PBEsol, with HSE06's band energies run on ordered Mg0.5Zn0.5S (space group No. 115) finished: relative contribution of acoustic phonons to the resistivity for conduction electrons, to the nearest 5 per cent = 5 %, momentum relaxation time τ_m of electrons = 42 fs, μ_n from full matrix elements, maximum over axes = 300 cm2/V·s, magnitude of the Seebeck coefficient at an electron concentration of 10¹⁸ cm⁻³ in that model = 260 μV/K, electron density-of-states effective mass (HSE06) = 0.23 m_0, in-plane (basal) mobility of electrons in a uniaxial crystal = 300 cm2/V·s